MgHgZn<sub>3</sub>Te<sub>5</sub> in R3m / PET-MAD-S 1.6 (machine-learned potential) / conventional cell volume (hexagonal axes) 925.7 Å³ / number of atoms in the cell 30 / volume per atom 30.86 Å³
Cs2MoI6 in P-3m1 / GGA-PBEsol / unit cell volume (9 atoms) 359.7 Å³
Na3Pr2YO6 in C2/m / r2SCAN+rVV10 / cell volume V 355.9 Å³ / number of atoms in the cell 24 / volume per atom 14.83 Å³
RuRh<sub>3</sub>As<sub>12</sub> in R-3 / r²SCAN / volume of the unit cell (hexagonal axes, Z = 3) 920.2 Å³